First-principles data

Task: estimate the SCAN result for Ba2AuBi (space group Fm-3m).
Answer: unit cell volume (Z = 4) 571.2 Å³

Task: estimate the r2SCAN+rVV10 result for 1T-chromium ditelluride.
Answer: unit cell volume (Z = 1) 77.97 Å³ and volume per atom 25.99 Å³

Task: estimate the revPBE+D3(BJ) result for Ca12BiP2Sb3O3 (space group Fmm2).
Answer: unit cell volume 1998 Å³ and number of atoms in the cell 84

Task: estimate the r2SCAN result for Fe<sub>2</sub>CuLiTe<sub>4</sub> (space group I-42m).
Answer: unit cell volume 440.6 Å³, number of formula units Z 2 and volume per atom 27.54 Å³

Task: estimate the PBEsol result for Ta<sub>5</sub>Ge (space group P2/m).
Answer: unit cell volume 102.8 Å³, number of formula units Z 1 and volume per atom 17.14 Å³

Task: estimate the LDA result for SrPbBa<sub>2</sub>O<sub>4</sub> (space group Cmmm).
Answer: unit cell volume 293.7 Å³ and number of formula units Z 2

Task: estimate the r2SCAN result for Li<sub>2</sub>ErLaSi<sub>2</sub> (space group P-3m1).
Answer: unit cell volume (6 atoms) 127.0 Å³

Q: What does r2SCAN give for LiRbGeF<sub>6</sub> (space group P312)?
A: The unit cell volume is 138.7 Å³ and the number of atoms in the cell is 9.

Q: What does r2SCAN+rVV10 give for C8H22CeCl3O3 (space group P-1)?
A: The unit cell volume (74 atoms) is 748.9 Å³.

Q: What does SevenNet-0 (machine-learned potential) give for SnTi<sub>2</sub> (space group P6<sub>3</sub>/mmc)?
A: The unit cell volume (6 atoms) is 111.2 Å³.

Task: estimate the PBEsol result for Cu<sub>2</sub>SrO<sub>2</sub> (space group I4<sub>1</sub>/amd).
Answer: unit cell volume 287.2 Å³ and number of atoms in the cell 20

Task: estimate the r2SCAN result for GeSi<sub>5</sub>C<sub>2</sub> (space group Amm2).
Answer: unit cell volume (16 atoms) 241.9 Å³

Task: estimate the PBEsol result for TiIrSi2 (space group P21/m).
Answer: unit cell volume 111.6 Å³ and number of atoms in the cell 8

Task: estimate the r2SCAN result for cesium hexafluorohafnate (space group P-3m1).
Answer: unit cell volume (9 atoms) 175.8 Å³ and volume per atom 19.53 Å³

Q: What does r2SCAN+D3(BJ) give for Ga4Al3As3Sb4 (space group R3m)?
A: The unit cell volume (hexagonal axes, 42 atoms) is 1093 Å³.

Q: What does r2SCAN give for Mg3HfTi2Zr3Pd3 (space group Cmm2)?
A: The unit cell volume (24 atoms) is 457.2 Å³ and the volume per atom is 19.05 Å³.

Task: estimate the SevenNet-0 (machine-learned potential) result for titanium aluminide (space group P2<sub>1</sub>/m).
Answer: unit cell volume 64.68 Å³, number of formula units Z 2 and volume per atom 16.17 Å³

Task: estimate the r2SCAN+rVV10 result for ZnBrCl (space group Pmm2).
Answer: unit cell volume (3 atoms) 77.94 Å³ and volume per atom 25.98 Å³

Task: estimate the PET-OMAD-S (machine-learned potential) result for D022 niobium trialuminide.
Answer: unit cell volume 125.2 Å³ and number of atoms in the cell 8

Task: estimate the r2SCAN result for zinc polonide (space group F-43m).
Answer: unit cell volume 253.1 Å³ and number of atoms in the cell 8

Q: What does MEAM (force field) give for Ni<sub>3</sub>CoFe<sub>4</sub> (space group I4/mmm)?
A: The unit cell volume is 183.6 Å³ and the number of formula units Z is 2.

Task: estimate the PBE result for Co<sub>10</sub>LaNd (space group Pmmm).
Answer: unit cell volume 171.2 Å³ and number of formula units Z 1

Q: What does r2SCAN0 give for scheelite LuLF?
A: The unit cell volume (24 atoms) is 271.4 Å³.

Task: estimate the vdW-DF result for CuNa<sub>2</sub>F<sub>4</sub> (space group P2<sub>1</sub>/c).
Answer: unit cell volume 186.8 Å³ and number of formula units Z 2